Calculated properties

1. Y10Ga3As3 [P-62m]: r2SCAN magnetisation 0.038 T, spin polarisation at Fermi level -10 %
2. Fe3F8·2H2O [P-1]: r2SCAN+U magnetisation 0.25 T
3. SnCeLi2S4 [P2/m]: r2SCAN magnetisation 0.052 T, spin polarisation at Fermi level 66 %
4. CoMg30YO32 [P4/mmm]: r2SCAN+U magnetisation 0.038 T
5. Ag4OF [P2/m]: r2SCAN magnetisation 0.025 T, spin polarisation at Fermi level -45 %
6. RuNi3Y4Si4 [P-4m2]: r2SCAN magnetisation 0.065 T, spin polarisation at Fermi level 23 %
7. Pu2K2Cl7 [Cmmm]: r2SCAN+rVV10 magnetisation 0.39 T, spin polarisation at Fermi level 100 %
8. MgSc2YN [P4/mmm]: r2SCAN magnetisation 0.038 T, spin polarisation at Fermi level -39 %